According to DFT (r2SCAN), tetragonal Cs$_2$HgF$_4$ in I4/mmm has a highest polar longitudinal frequency of 383 cm-1.
At the DFT (r2SCAN) level, monoclinic SrZrGeO$_5$ in C2/c shows a highest polar longitudinal frequency of 821 cm-1.
At the r2SCAN and r2SCAN+rVV10 level, monoclinic Ba$_2$GeS$_5$ in Cm shows a highest polar longitudinal frequency of 494 cm-1.
At the DFT (r2SCAN) level, In2TiO5 in Pnma shows a highest polar longitudinal frequency of 846 cm-1.
According to DFT (r2SCAN), Pr3Si2O7Cl3 in P21 has a highest polar longitudinal frequency of 1087 cm-1.